Simulation summary

DFT (r2SCAN) gives SrMg<sub>2</sub>Au (Cmcm) a constant-volume heat capacity at 50 K of 40.8 J/(mol K), a constant-volume heat capacity at 100 K of 72.0 J/(mol K), a constant-volume heat capacity at 200 K of 90.8 J/(mol K), a constant-volume heat capacity at 298 K of 95.6 J/(mol K), a constant-volume heat capacity at 600 K of 98.8 J/(mol K) and a constant-volume heat capacity at 1000 K of 99.2 J/(mol K). r²SCAN+rVV10 predicts that Sr<sub>2</sub>ZnP<sub>2</sub> (Cmc2<sub>1</sub>) has a constant-volume heat capacity at 50 K of 37.5 J/(mol K), a constant-volume heat capacity at 100 K of 78.5 J/(mol K), a constant-volume heat capacity at 200 K of 109.0 J/(mol K), a constant-volume heat capacity at 298 K of 117.0 J/(mol K), a constant-volume heat capacity at 600 K of 122.5 J/(mol K) and a constant-volume heat capacity at 1000 K of 124.0 J/(mol K).